Task: estimate the r2SCAN meta-GGA result for Sc2Cu6Al (P-3m1).
Answer: energy above the convex hull 74 meV per atom, atomisation energy per atom 4.12 eV/atom, density of states at the Fermi energy 0.44 per eV per atom, unrenormalized Sommerfeld coefficient γ0 9.36 mJ/(mol K²) and ρ_calc 6.36 g cm⁻³

Task: estimate the r2SCAN meta-GGA result for AlNi5 (#189).
Answer: energy above the convex hull 57 meV per atom, atomisation energy per atom 4.70 eV/atom, density of states at the Fermi energy 1.02 per eV per atom, unrenormalized Sommerfeld coefficient γ0 14.40 mJ/(mol K²) and ρ_calc 8.19 g cm⁻³

Q: What does r2SCAN meta-GGA give for CeCoGa5 (#123)?
A: The energy above the convex hull is 7 meV per atom, the atomisation energy per atom is 3.71 eV/atom, the density of states at the Fermi energy is 0.51 per eV per atom, the unrenormalized Sommerfeld coefficient γ0 is 8.33 mJ/(mol K²) and the ρ_calc is 7.36 g cm⁻³.

Q: What does r2SCAN meta-GGA give for Ca2Cu3Ga5 (#115)?
A: The energy above the convex hull is 75 meV per atom, the atomisation energy per atom is 3.33 eV/atom, the density of states at the Fermi energy is 0.32 per eV per atom, the unrenormalized Sommerfeld coefficient γ0 is 7.6 mJ/(mol K²) and the ρ_calc is 5.66 g cm⁻³.

Task: estimate the r²SCAN+U+rVV10 result for Br8Fe2K3 (#2).
Answer: energy above the convex hull 55 meV per atom, density of states at the Fermi energy 0.65 per eV per atom, unrenormalized Sommerfeld coefficient γ0 19.9 mJ/(mol K²) and ρ_calc 3.36 g cm⁻³

Q: What does r2SCAN meta-GGA give for CoEuNSi (#129)?
A: The energy above the convex hull is 0.0 meV per atom, the atomisation energy per atom is 5.07 eV/atom, the density of states at the Fermi energy is 0.72 per eV per atom, the unrenormalized Sommerfeld coefficient γ0 is 6.80 mJ/(mol K²) and the ρ_calc is 7.32 g cm⁻³.

Q: What does r2SCAN meta-GGA give for MnPt6Ti (#194)?
A: The energy above the convex hull is 43 meV per atom, the atomisation energy per atom is 5.95 eV/atom, the density of states at the Fermi energy is 0.80 per eV per atom, the unrenormalized Sommerfeld coefficient γ0 is 15.12 mJ/(mol K²), the ρ_calc is 17.59 g cm⁻³ and the formation energy E_f calculated with spin–orbit coupling (SOC) is -0.683 eV/atom.

Task: estimate the r2SCAN meta-GGA result for Ga3GeY3 (#44).
Answer: energy above the convex hull 54 meV per atom, atomisation energy per atom 4.33 eV/atom, density of states at the Fermi energy 0.45 per eV per atom, unrenormalized Sommerfeld coefficient γ0 7.42 mJ/(mol K²) and ρ_calc 5.80 g cm⁻³

Task: estimate the r2SCAN meta-GGA result for Ni3PdSi4Y2 (#115).
Answer: energy above the convex hull 11 meV per atom, atomisation energy per atom 5.38 eV/atom, density of states at the Fermi energy 0.46 per eV per atom, unrenormalized Sommerfeld coefficient γ0 10.9 mJ/(mol K²) and ρ_calc 6.26 g cm⁻³

Q: What does r²SCAN+rVV10 give for As2PSn4 (#121)?
A: The energy above the convex hull is 90 meV per atom, the atomisation energy per atom is 3.35 eV/atom, the density of states at the Fermi energy is 0.53 per eV per atom, the unrenormalized Sommerfeld coefficient γ0 is 8.68 mJ/(mol K²), the ρ_calc is 5.64 g cm⁻³ and the formation energy E_f calculated with spin–orbit coupling (SOC) is 0.019 eV/atom.

Task: estimate the r2SCAN meta-GGA result for AmMnSe3 (#63).
Answer: energy above the convex hull 30 meV per atom, atomisation energy per atom 3.91 eV/atom, density of states at the Fermi energy 0.73 per eV per atom, unrenormalized Sommerfeld coefficient γ0 8.55 mJ/(mol K²), ρ_calc 7.93 g cm⁻³ and formation energy E_f calculated with spin–orbit coupling (SOC) -1.304 eV/atom

Q: What does r²SCAN+rVV10 give for Ag3Ba2Bi4Sn (#115)?
A: The energy above the convex hull is 64 meV per atom, the atomisation energy per atom is 3.19 eV/atom, the density of states at the Fermi energy is 0.22 per eV per atom, the unrenormalized Sommerfeld coefficient γ0 is 5.3 mJ/(mol K²), the ρ_calc is 8.46 g cm⁻³ and the formation energy E_f calculated with spin–orbit coupling (SOC) is -0.412 eV/atom.

Task: estimate the r2SCAN meta-GGA result for Ca3Ge3Ir (#63).
Answer: energy above the convex hull 39 meV per atom, atomisation energy per atom 4.29 eV/atom, density of states at the Fermi energy 0.42 per eV per atom, unrenormalized Sommerfeld coefficient γ0 7.00 mJ/(mol K²), ρ_calc 5.78 g cm⁻³ and formation energy E_f calculated with spin–orbit coupling (SOC) -0.715 eV/atom

Task: estimate the r2SCAN meta-GGA result for Mg3PdPt2 (#65).
Answer: energy above the convex hull 6 meV per atom, atomisation energy per atom 4.28 eV/atom, density of states at the Fermi energy 0.20 per eV per atom, unrenormalized Sommerfeld coefficient γ0 2.82 mJ/(mol K²), ρ_calc 10.16 g cm⁻³ and formation energy E_f calculated with spin–orbit coupling (SOC) -0.822 eV/atom

Task: estimate the r2SCAN meta-GGA result for Au2Pd3Sn (#65).
Answer: energy above the convex hull 32 meV per atom, atomisation energy per atom 4.04 eV/atom, density of states at the Fermi energy 0.32 per eV per atom, unrenormalized Sommerfeld coefficient γ0 4.44 mJ/(mol K²), ρ_calc 13.8 g cm⁻³ and formation energy E_f calculated with spin–orbit coupling (SOC) -0.297 eV/atom

Q: What does r²SCAN+rVV10 give for I3La4Si4 (#12)?
A: The energy above the convex hull is 0.0 meV per atom, the atomisation energy per atom is 4.90 eV/atom, the density of states at the Fermi energy is 0.27 per eV per atom, the unrenormalized Sommerfeld coefficient γ0 is 6.9 mJ/(mol K²), the ρ_calc is 5.36 g cm⁻³ and the formation energy E_f calculated with spin–orbit coupling (SOC) is -1.208 eV/atom.

Q: What does r2SCAN meta-GGA give for Au2Y2Zn (#127)?
A: The energy above the convex hull is 97 meV per atom, the atomisation energy per atom is 4.05 eV/atom, the density of states at the Fermi energy is 0.80 per eV per atom, the unrenormalized Sommerfeld coefficient γ0 is 9.45 mJ/(mol K²), the ρ_calc is 9.38 g cm⁻³ and the formation energy E_f calculated with spin–orbit coupling (SOC) is -0.768 eV/atom.

Q: What does r2SCAN meta-GGA give for Cd3Nb (#221)?
A: The energy above the convex hull is 105 meV per atom, the atomisation energy per atom is 2.31 eV/atom, the density of states at the Fermi energy is 0.40 per eV per atom, the unrenormalized Sommerfeld coefficient γ0 is 3.80 mJ/(mol K²) and the ρ_calc is 9.16 g cm⁻³.

Task: estimate the r2SCAN meta-GGA result for NiRh14Zn (#38).
Answer: energy above the convex hull 41 meV per atom, atomisation energy per atom 5.16 eV/atom, density of states at the Fermi energy 1.24 per eV per atom, unrenormalized Sommerfeld coefficient γ0 46.7 mJ/(mol K²) and ρ_calc 11.98 g cm⁻³

Task: estimate the r2SCAN meta-GGA result for Al4Ga2LaRh (#123).
Answer: energy above the convex hull 0.0 meV per atom, atomisation energy per atom 4.40 eV/atom, density of states at the Fermi energy 0.27 per eV per atom, unrenormalized Sommerfeld coefficient γ0 5.12 mJ/(mol K²) and ρ_calc 5.44 g cm⁻³

Task: estimate the r2SCAN meta-GGA result for RuScSn4 (#140).
Answer: energy above the convex hull 33 meV per atom, atomisation energy per atom 4.19 eV/atom, density of states at the Fermi energy 0.47 per eV per atom, unrenormalized Sommerfeld coefficient γ0 6.66 mJ/(mol K²), ρ_calc 7.74 g cm⁻³ and formation energy E_f calculated with spin–orbit coupling (SOC) -0.293 eV/atom

Task: estimate the r2SCAN meta-GGA result for Cu8Al2Si (C2/m).
Answer: energy above the convex hull 32 meV per atom, atomisation energy per atom 4.05 eV/atom, density of states at the Fermi energy 0.25 per eV per atom, unrenormalized Sommerfeld coefficient γ0 6.4 mJ/(mol K²) and ρ_calc 7.43 g cm⁻³

Q: What does r2SCAN meta-GGA give for GeRh3Zn2 (#164)?
A: The energy above the convex hull is 0.0 meV per atom, the atomisation energy per atom is 4.43 eV/atom, the density of states at the Fermi energy is 0.22 per eV per atom, the unrenormalized Sommerfeld coefficient γ0 is 3.12 mJ/(mol K²) and the ρ_calc is 10.62 g cm⁻³.

Task: estimate the r2SCAN meta-GGA result for B2Ti2V (#127).
Answer: energy above the convex hull 28 meV per atom, atomisation energy per atom 6.00 eV/atom, density of states at the Fermi energy 0.52 per eV per atom, unrenormalized Sommerfeld coefficient γ0 6.10 mJ/(mol K²) and ρ_calc 4.96 g cm⁻³